Simulation summary

According to r2SCAN meta-GGA, Nb5Ge3 (I4/mcm) has a rms displacement along one axis at 0 K (Nb) of 0.034 Å and a rms displacement along one axis at 0 K (Ge) of 0.037 Å. At the r2SCAN meta-GGA level, Sc2WO6 (P42/mnm) shows a rms displacement along one axis at 0 K (Sc) of 0.042 Å, a rms displacement along one axis at 0 K (W) of 0.027 Å and a rms displacement along one axis at 0 K (O) of 0.055 Å. According to r2SCAN meta-GGA, 2H-Ag has a rms displacement along one axis at 0 K (Ag) of 0.041 Å. According to r2SCAN+rVV10, ordered FeSe0.5S0.5 (P4mm, #99) has a rms displacement along one axis at 0 K (Fe) of 0.047 Å, a rms displacement along one axis at 0 K (Se) of 0.044 Å and a rms displacement along one axis at 0 K (S) of 0.052 Å. At the r2SCAN meta-GGA level, NiCr3S6 (R-3) shows a rms displacement along one axis at 0 K (Ni) of 0.049 Å, a rms displacement along one axis at 0 K (Cr) of 0.044 Å and a rms displacement along one axis at 0 K (S) of 0.049 Å. According to r2SCAN+rVV10, LaScSe3 (Pnma, #62) has a rms displacement along one axis at 0 K (La) of 0.038 Å, a rms displacement along one axis at 0 K (Sc) of 0.047 Å and a rms displacement along one axis at 0 K (Se) of 0.042 Å. At the r2SCAN+U level, Ca3Ni2O7 (Cmc21) shows a rms displacement along one axis at 0 K (Ca) of 0.048 Å, a rms displacement along one axis at 0 K (Ni) of 0.035 Å and a rms displacement along one axis at 0 K (O) of 0.059 Å. According to r2SCAN meta-GGA, Cu2SiSe3 (Cc, #9) has a rms displacement along one axis at 0 K (Cu) of 0.054 Å, a rms displacement along one axis at 0 K (Si) of 0.049 Å and a rms displacement along one axis at 0 K (Se) of 0.042 Å. At the r2SCAN+rVV10 level, pyrite-type CdSe2 shows a rms displacement along one axis at 0 K (Cd) of 0.047 Å and a rms displacement along one axis at 0 K (Se) of 0.044 Å. According to r2SCAN meta-GGA, AgNi2VS4 (P-42m, #111) has a rms displacement along one axis at 0 K (Ag) of 0.054 Å, a rms displacement along one axis at 0 K (Ni) of 0.053 Å, a rms displacement along one axis at 0 K (V) of 0.042 Å and a rms displacement along one axis at 0 K (S) of 0.054 Å. According to r2SCAN meta-GGA, Cu2CdGeS4 (I-42m) has a rms displacement along one axis at 0 K (Cu) of 0.054 Å, a rms displacement along one axis at 0 K (Cd) of 0.046 Å, a rms displacement along one axis at 0 K (Ge) of 0.040 Å and a rms displacement along one axis at 0 K (S) of 0.050 Å. According to r2SCAN meta-GGA, ordered Zr0.25Ti0.75N (Cmmm, #65) has a rms displacement along one axis at 0 K (Zr) of 0.031 Å, a rms displacement along one axis at 0 K (Ti) of 0.041 Å and a rms displacement along one axis at 0 K (N) of 0.050 Å. According to r2SCAN+rVV10, Ba2CaAg2S4 (C2/m, #12) has a rms displacement along one axis at 0 K (Ag) of 0.049 Å, a rms displacement along one axis at 0 K (Ba) of 0.039 Å, a rms displacement along one axis at 0 K (Ca) of 0.052 Å and a rms displacement along one axis at 0 K (S) of 0.054 Å. At the r2SCAN meta-GGA level, O3-KCrS2 shows a rms displacement along one axis at 0 K (K) of 0.059 Å, a rms displacement along one axis at 0 K (Cr) of 0.042 Å and a rms displacement along one axis at 0 K (S) of 0.049 Å. According to r2SCAN meta-GGA, LiGaGeO4 (R-3, #148) has a rms displacement along one axis at 0 K (Li) of 0.079 Å, a rms displacement along one axis at 0 K (Ga) of 0.039 Å, a rms displacement along one axis at 0 K (Ge) of 0.036 Å and a rms displacement along one axis at 0 K (O) of 0.059 Å. According to r2SCAN+U, Sr2YMn3O8 (P4/mmm, #123) has a rms displacement along one axis at 0 K (Sr) of 0.041 Å, a rms displacement along one axis at 0 K (Y) of 0.036 Å, a rms displacement along one axis at 0 K (Mn) of 0.036 Å and a rms displacement along one axis at 0 K (O) of 0.060 Å. At the r2SCAN meta-GGA level, TaMn2 (P6_3/mmc, #194) shows a rms displacement along one axis at 0 K (Ta) of 0.029 Å and a rms displacement along one axis at 0 K (Mn) of 0.039 Å.